DFT results

With DFT (PBE), we obtain for the iridium palladium nickel germanide IrPd$_2$NiGe$_2$ (P$\bar{4}$m2, tetragonal) a unit cell volume (6 atoms) of 89.49 Å³ and a volume per atom of 14.91 Å³.
With mBEEF, we obtain for the sodium magnesium indium selenide NaMg$_2$InSe$_4$ (Ama2, orthorhombic) a unit cell volume (32 atoms) of 902.3 Å³.
With r²SCAN+U, we obtain for the manganese fluoride Mn$_4$F$_{11}$ (P$\bar{1}$, triclinic) a unit cell volume (Z = 1) of 193.7 Å³ and a volume per atom of 12.91 Å³.
Calculations on ordered Cd$_{0.5}$Zn$_{0.5}$Se$_{0.5}$Te$_{0.5}$ (Ima2, orthorhombic) with Stillinger-Weber (force field) yield a unit cell volume of 897.3 Å³ and a number of atoms in the cell of 32.
With PET-MAD-S 1.6 (machine-learned potential), we obtain for the lutetium thallium carbide Lu$_3$TlC (Pm$\bar{3}$m, cubic) a unit cell volume of 106.8 Å³ and a number of atoms in the cell of 5.
Calculations on ferroelectric NaNO$_2$ with PBEsol+D3 yield a unit cell volume (8 atoms) of 103.0 Å³.
With DFT (PBE), we obtain for intermetallic Ti$_{18}$Fe$_5$Sn$_4$ (Pm, monoclinic) a unit cell volume (Z = 1) of 452.5 Å³ and a volume per atom of 16.76 Å³.
With r2SCAN meta-GGA, we obtain for ε-Cu$_3$Sn (Pmmn, orthorhombic) a unit cell volume of 112.2 Å³ and a number of atoms in the cell of 8.
Calculations on intermetallic RuNiCuGa (F$\bar{4}$3m, cubic) with optB88-vdW yield a unit cell volume of 205.1 Å³ and a number of atoms in the cell of 16.
Calculations on the potassium magnesium antimonide KMgSb (P4/nmm, tetragonal) with r²SCAN+rVV10 yield a unit cell volume (6 atoms) of 187.9 Å³.
With r²SCAN+U+rVV10, we obtain for CsNiCl3 (P63/mmc) a unit cell volume (Z = 2) of 259.2 Å³.
Calculations on the titanium niobium carbide TiNb$_3$C$_3$ (R3m, rhombohedral) with DFT (PBEsol) yield a unit cell volume (hexagonal axes) of 252.1 Å³, a number of atoms in the cell of 21 and a volume per atom of 12.01 Å³.
Calculations on OsO4 (I-42m) with HSE06+D3 yield a unit cell volume of 177.1 Å³ and a number of formula units Z of 2.
Calculations on the indium silver cobalt antimonide In$_3$Ag$_2$Co$_2$Sb$_3$ (P3m1, trigonal) with HSE06 hybrid DFT yield a unit cell volume (10 atoms) of 212.4 Å³.
With PET-OMat-S (machine-learned potential), we obtain for Cd3Hg3Zn2Se8 (Cmm2) a unit cell volume of 913.6 Å³ and a number of atoms in the cell of 32.
With r²SCAN+rVV10, we obtain for the magnesium tin telluride Mg$_3$SnTe$_4$ (P2/c, monoclinic) a unit cell volume (16 atoms) of 442.6 Å³ and a volume per atom of 27.66 Å³.
With DFT (PBEsol), we obtain for Ti6TaMoCu4 (#139) a unit cell volume (Z = 2) of 353.3 Å³.
With HSE06 hybrid DFT, we obtain for Li2HgSiS2Se2 (C2) a unit cell volume (Z = 2) of 361.4 Å³ and a volume per atom of 22.58 Å³.
Calculations on CsTa3O6(SeO3)2 (#164) with DFT (PBEsol) yield a unit cell volume of 284.0 Å³ and a number of formula units Z of 1.
Calculations on MnPdNi2 (I-4m2) with MACE-MPA-0 (machine-learned potential) (remark: not the ground state) yield a unit cell volume (Z = 2) of 102.3 Å³.
Calculations on BiAs$_3$Se$_6$ (P2$_1$/m, monoclinic) with HSE06 hybrid DFT yield a unit cell volume of 538.8 Å³, a number of atoms in the cell of 20 and a volume per atom of 26.94 Å³.
With OFR2, we obtain for the scandium titanium boride Sc$_2$TiB$_6$ (P6/mmm, hexagonal) a unit cell volume (9 atoms) of 85.45 Å³.
With GFN1-xTB (tight binding), we obtain for the aluminum gallium phosphide AlGaP$_2$ (P$\bar{4}$m2, tetragonal) a unit cell volume of 87.70 Å³ and a number of formula units Z of 1.
Calculations on Sb$_{12}$SiO$_{20}$ (I23, cubic) with r²SCANh yield a unit cell volume (Z = 2) of 973.5 Å³.
With PET-OMAD-S (machine-learned potential), we obtain for intermetallic NbW (Cmmm, orthorhombic) a unit cell volume of 66.02 Å³ and a number of formula units Z of 2.
Calculations on Ag$_3$RuBr$_6$Cl$_2$ (C2/m, monoclinic) with r²SCAN+rVV10 yield a unit cell volume (24 atoms) of 619.0 Å³.
Calculations on In$_7$N$_2$P$_5$ (I$\bar{4}$m2, tetragonal) with PET-OMat-S (machine-learned potential) yield a unit cell volume of 645.5 Å³ and a number of atoms in the cell of 28.
With r2SCAN meta-GGA, we obtain for intermetallic SrAgAl$_4$ (Cmcm, orthorhombic) a unit cell volume of 492.2 Å³ and a number of formula units Z of 4.
Calculations on the rubidium potassium fluoride RbKF$_2$ (P4/mmm, tetragonal) with PET-OMAD-S (machine-learned potential) yield a unit cell volume of 82.26 Å³ and a number of formula units Z of 1.
Calculations on the manganese cobalt boride Mn$_3$CoB$_4$ (Pm, monoclinic) with DFT (PBE) yield a unit cell volume (Z = 1) of 65.52 Å³.
Calculations on the indium aluminum arsenide In$_3$AlAs$_4$ (Amm2, orthorhombic) with HSE06 hybrid DFT yield a unit cell volume of 431.8 Å³ and a number of formula units Z of 2.
With DFT (PBEsol), we obtain for intermetallic MgCu$_5$ (Cmmm, orthorhombic) a unit cell volume (12 atoms) of 147.3 Å³.